Q: What does r2SCAN give for RbCdB3O6 [C2/c]?
A: The formation energy from the elements is -2.3 eV/atom.